First-principles data

## AuPd<sub>2</sub>Zr<sub>2</sub> [Cmcm], (100) surface, Pd-terminated, with Zr beneath
r2SCAN results
Pd surface-atom displacement along the outward normal, referenced to the slab center: 0.05 Å

## NiHoB<sub>4</sub> [I4/mmm], (111) surface, terminated by 3 B, with 4 B beneath
r2SCAN results
B surface-atom displacement along the outward normal, referenced to the slab center: -0.17 Å

## SnPbTe<sub>2</sub> [P4/mmm], (100) surface, terminated by a half-occupied layer of PbTe, with SnTe beneath
r²SCAN+rVV10 results
Pb surface-atom displacement along the outward normal, referenced to the slab center: -0.24 Å
Te surface-atom displacement along the outward normal, referenced to the slab center: -0.12 Å

## CoGdSi [P4/nmm], (001) surface, Gd-terminated, with Si beneath
r2SCAN results
Gd surface-atom displacement along the outward normal, referenced to the slab center: -0.09 Å

## YScN2 [R-3m], (10-14) surface, ending in YScN2 over YScN2
r2SCAN results
N surface-atom displacement along the outward normal, referenced to the slab center: -0.09 Å
Y surface-atom displacement along the outward normal, referenced to the slab center: 0.03 Å
Sc surface-atom displacement along the outward normal, referenced to the slab center: -0.16 Å

## sorensenite (Na<sub>4</sub>Be<sub>2</sub>SnSi<sub>6</sub>O<sub>18</sub>·2H<sub>2</sub>O), (100) surface, terminated by a half-occupied layer of Be, with 2 O beneath
r2SCAN results
Be surface-atom displacement along the outward normal, referenced to the slab center: -0.65 Å

## Zn2OS [I-42d], (101) surface, ending in half a plane of Zn over S
r2SCAN results
Zn surface-atom displacement along the outward normal, referenced to the slab center: -0.54 Å

## caesium silver antimony chloride double perovskite [Fm-3m], (100) surface, terminated by a half-occupied layer of Cs<sub>2</sub>Cl<sub>2</sub>, with AgSbCl<sub>4</sub> beneath
r²SCAN+rVV10 results
Cl surface-atom displacement along the outward normal, referenced to the slab center: 0.05 Å
Cs surface-atom displacement along the outward normal, referenced to the slab center: -0.36 Å

## NaCs<sub>2</sub>C<sub>6</sub>N<sub>9</sub> [P6<sub>3</sub>/m], (21-30) surface, terminated by 0.5 N (out of NaN), with C, 2 N (out of CN<sub>2</sub>), C, a half-occupied layer of N, Cs, C (out of CN<sub>2</sub>), N, NaN<sub>0.5</sub> (out of NaN) and N beneath
r2SCAN results
N surface-atom displacement along the outward normal, referenced to the slab center: 0.52 Å

## Nb7B4C4 [Immm], (011) surface, ending in B over B and Nb
r2SCAN results
B surface-atom displacement along the outward normal, referenced to the slab center: -0.05 Å

## Mo<sub>7</sub>Nb [P4/mmm], (101) surface, terminated by a half-occupied layer of NbMo, with 2 Mo beneath
r2SCAN results
Nb surface-atom displacement along the outward normal, referenced to the slab center: -0.23 Å
Mo surface-atom displacement along the outward normal, referenced to the slab center: -0.32 Å

## Al<sub>4</sub>Zr<sub>5</sub> [P6<sub>3</sub>/mcm], (10-11) surface, terminated by a half-occupied layer of ZrAl, with Zr beneath
r2SCAN results
Al surface-atom displacement along the outward normal, referenced to the slab center: -0.20 Å
Zr surface-atom displacement along the outward normal, referenced to the slab center: -0.36 Å